DFT results

time-dependent r2SCAN gives cubic CuNi4S8 (F-43m, #216) an energy of the dominant peak in the electron energy-loss spectrum from time-dependent DFT of 22.6 eV.

time-dependent r2SCAN gives CsAlSi16 (Fd-3m) an energy of the dominant peak in the electron energy-loss spectrum from time-dependent DFT of 15.7 eV.